First-principles data

Q: What does r2SCAN give for Eu2Be2GeO7 (space group P-421m, tetragonal)?
A: The valence-band hole effective mass within the ab plane is 26 m_e and the hole eff. mass (c direction) is 42 m_e.

Task: estimate the HSE12s result for RhAsSe (space group P213, cubic) (at a pressure of 10 GPa).
Answer: minimum optical phonon frequency ω_min at the Γ point (imaginary modes negative) 137.0 cm^-1

Task: estimate the r²SCAN+U result for TmCrTeO6 (space group P-31c, trigonal).
Answer: site-averaged Cr spin moment (incl. induced contributions) 3 μB

Q: What does r²SCAN and PBEsol+U give for Cu2MnSiS4 (space group I-42m, tetragonal)?
A: The largest thickness-shear coupling k² is 0.9 %, the maximum effective transverse piezoelectric coefficient e_31,f is 0.22 C/m² and the maximum thin-film energy harvesting figure of merit is 0.61 GPa.

Q: What does r²SCAN+rVV10 give for C12H18Cl4N2 (space group P-1)?
A: The C 2p orbital occupancy per atom is 2.9, the occupied C 2p band center relative to the valence band maximum is -5.09 eV, the H 1s orbital occupancy per atom is 0.7, the occupied H 1s band center relative to the valence band maximum is -5.81 eV, the N 2p orbital occupancy per atom is 3.6 and the occupied N 2p band center relative to the valence band maximum is -6.04 eV.

Task: estimate the r2SCAN result for the Al_Cu + Cu_Al antisite pair in delafossite CuAlO2 (space group R-3m, rhombohedral) (charge: 0).
Answer: total energy change on exchanging the positions of two nearby atoms 5.22 eV

Task: estimate the r2SCAN result for the La-Pd-In-Ga compound La2Pd3InGa4 (space group P-4m2, tetragonal).
Answer: bulk modulus K 98 GPa

Task: estimate the r2SCAN result for Ti4Co4Ge7 (titanium cobalt germanide) (space group I4/mmm, tetragonal).
Answer: ω_p 2.13 eV, root-mean-square Fermi velocity 2.05 ×10⁵ m/s, ρ_0λ product 24.0 ×10⁻¹⁶ Ω m², smallest intraband plasma frequency 1.73 eV, maximum plasma frequency 2.78 eV and resistivity × MFP along the best axis 15.1 ×10⁻¹⁶ Ω m²